* fcc nickel: r2SCAN+D4 isotropic shear modulus 112 GPa, isotropic Young's modulus 287 GPa, isotropic Poisson's ratio 0.288, elastic constant C11 319 GPa, elastic constant C12 179 GPa, elastic constant C13 179 GPa [experiment: shear modulus = 80 GPa, Young's modulus = 207 GPa (bulk), Poisson's ratio = 0.32 (fcc, polycrystal), C11 = 246.5 GPa (cubic, single crystal, 298 K), C12 = 147.3 GPa (fcc)]
* Cs2Y2PaSe6 (C2/m), at 600 K: r2SCAN+rVV10 frequency below which heat is carried (50%) 33 cm-1, frequency below which heat is carried (90%) 117 cm-1
* cotunnite-type CaH2 (Pnma), electrons: r2SCAN + spin-orbit coupling Seebeck coefficient at 300 K (doping 1e+18 per cm³) -580 μV/K, Seebeck coefficient at 300 K (doping 1e+19 per cm³) -383 μV/K, Seebeck coefficient at 300 K (doping 1e+20 per cm³) -195 μV/K, Seebeck coefficient at 300 K (doping 1e+21 per cm³) -61 μV/K
* VYGe (#129): r2SCAN permittivity at 633 nm (ε1) 5.5, permittivity at 633 nm (ε2) 21
* TlRb₂I₃ (#71), +0.75% biaxial strain in the (001) plane: HISS+SOC calculated smallest direct gap 3.825 eV, energy relative to the unstrained cell 0.335 meV/atom, mean in-plane stress, positive in tension 0.147 GPa
* ZrHfPb₂O₆ (#146): r2SCAN static dielectric constant 15
* Zn₃Sr₅ (#140): r2SCAN energy above hull 14 meV/atom, cohesive energy 1.81 eV/atom, states at Fermi level 0.75 per eV per atom, density 3.66 g/cm³
* CuNiFe₂ (#47): r2SCAN resistivity times mean free path along worst axis 10.5 ×10⁻¹⁶ Ω m², spin polarisation of current 58 %
* ScY₃S₆ (#148): r2SCAN elastic constant (C11) 113 GPa, elastic constant (C12) 48.4 GPa, elastic constant (C13) 57.7 GPa, elastic constant (C33) 97.4 GPa, elastic constant (C44) 26.8 GPa, elastic constant (C14) -2.8 GPa
* TiAl₃(112)/TmIn₃(111) interface: r2SCAN+rVV10 work of separation 1.91 J/m², shortest distance across 2.76 Å, contact potential 0.14 eV
* Ga in place of Si at the interface of SiO2 on Si(001), abrupt model, 1.69×10¹⁴ per cm²: HSE06 (remark: a nearly equal site gives another shift; an idealized interface; this method failed its lab check) segregation energy (from the interior of Si) -0.10 eV
* RbSbBrF₃ (#2), bromine self-interstitial: r2SCAN with HSE06 band edges emission width at 300 K (electron capture at charge 0) 0.61 eV
* norsethite barium magnesium carbonate (#167), fluorine replacing oxygen: r2SCAN with HSE06 band edges unpaired electrons (charge +1) 0.00, unpaired electrons (charge 0) 1, unpaired electrons (charge -1) 0.00
* CaIn2TiO6 (R3): r2SCAN (remark: without LO-TO splitting) highest zone-center phonon 644 cm-1
* AlNi₅ (#189), (101̄0) face, 14.9 Å film: HISS (remark: doubtful) work function 4.3 eV
* Sn₂GaY (#123): r2SCAN absorption of a small sphere in water (400 to 700 nm) 10 μm²/μm³, absorption of a small sphere in water (700 to 1350 nm) 2.5 μm²/μm³